{"compound": "RuCaBa2Se6", "space_group": "C2/m", "method": "PBEsol+DMFT", "linear specific heat coefficient γ [mJ/(mol K²)]": 2.77}
{"compound": "Pb2(BO3)Br", "space_group": "P321", "method": "r²SCAN", "CV at 50 K [J/(mol K)]": 60.9, "CV at 100 K [J/(mol K)]": 90.3, "CV at 200 K [J/(mol K)]": 117.6, "CV at 298 K [J/(mol K)]": 133.7, "CV at 600 K [J/(mol K)]": 157.5, "CV at 1000 K [J/(mol K)]": 167.3}